Computed values

Formula & Symmetry & Functional & Volume [A^3/atom] \\
\hline
orthorhombic rubidium lead tribromide & Cmcm & r2SCAN+rVV10 & 36 \\